With r²SCAN+rVV10, we obtain for Mg2CdHg2Te5 (C2221) a unit-cell volume of 1366 Å³ and a number of formula units Z of 4.
Calculations on Sn6SSe2Te3 (C2/m) with GGA-PBEsol yield a unit-cell volume (24 atoms) of 675.1 Å³.
Calculations on CuZrSe2 (P-3m1) with HSE yield a unit-cell volume (4 atoms) of 76.98 Å³.
With PET-OMAD-S (machine-learned potential), we obtain for BaSrHg10 (P6/mmm) a unit-cell volume of 319.7 Å³, a number of formula units Z of 1 and a volume per atom of 26.64 Å³.
With r²SCAN, we obtain for Y2MnAgC (P4/mmm) a unit-cell volume (5 atoms) of 97.00 Å³.
With PET-MAD-S 1.6 (machine-learned potential), we obtain for Ca2OPo (P4/nmm) a unit-cell volume of 189.8 Å³, a number of atoms in the cell of 8 and a volume per atom of 23.72 Å³.
Calculations on ScInBiO2 (I4mm) with OFR2 yield a unit-cell volume (10 atoms) of 179.5 Å³ and a volume per atom of 17.95 Å³.
With GGA-PBE, we obtain for ZrSi5N8 (Pm) a unit-cell volume of 163.6 Å³ and a number of formula units Z of 1.
Calculations on BaPd2Al5 (Immm) with PET-MAD-S 1.6 (machine-learned potential) yield a unit-cell volume of 317.6 Å³ and a number of formula units Z of 2.
With r²SCAN, we obtain for LaYMn4Ge4 (P4/mmm) a unit-cell volume (Z = 1) of 189.0 Å³ and a volume per atom of 18.90 Å³.
With r²SCAN, we obtain for NbCoAu (I4mm) a unit-cell volume of 91.98 Å³ and a number of atoms in the cell of 6.
Calculations on MgCd2Se3 (Cc) with PET-OMat-S (machine-learned potential) yield a unit-cell volume of 692.5 Å³ and a number of formula units Z of 4.
With r²SCAN, we obtain for Mg2Zr2Mn (I4/mmm) a unit-cell volume (10 atoms) of 203.8 Å³.
Calculations on MgZnSe2 (R3m) with LDA yield a unit-cell volume (hexagonal axes) of 283.0 Å³ and a number of formula units Z of 3.
Calculations on Pb3CrO6 (P-1) with HSE yield a unit-cell volume of 352.2 Å³ and a number of atoms in the cell of 20.
With rev-vdW-DF2, we obtain for 1T-ZrS2 (P-3m1) a unit-cell volume (Z = 1) of 67.41 Å³.